DFT results

crystal; symmetry; method; result
As2 Ga5 P1 S3; Pmm2; r²SCAN; "electron Frohlich coupling 0.336; electron polaron binding 11 meV; electron polaron mass 0.19 m_e; mean longitudinal polar phonon 34 meV"
NaCu3Te2; R-3m; r²SCAN; "electron Frohlich coupling 0.561; electron polaron binding 8.0 meV; electron polaron mass 0.12 m_e; hole Frohlich coupling 1.75; hole polaron binding 26 meV; hole polaron mass 1.9 m_e"
Mg4 S1 Se3; R3m; r2SCAN+rVV10 and r2SCAN; "electron Frohlich coupling 0.743; electron polaron binding 34 meV; electron polaron mass 0.26 m_e; mean longitudinal polar phonon 45 meV"
Tl2HfSe3; P21/m; r2SCAN+rVV10 and r2SCAN; "electron Frohlich coupling 1.65; electron polaron binding 31 meV; electron polaron mass 0.90 m_e; hole Frohlich coupling 1.17; hole polaron binding 23 meV; hole polaron mass 0.41 m_e"